Compound; Space group; Functional; Result
tetragonal Mn4NBr5; I-4; r²SCAN+U+rVV10; unit cell volume (20 atoms) 536.2 Å³
tetragonal K3As6P; P41; r²SCAN+rVV10; unit cell volume (Z = 4) 1221 Å³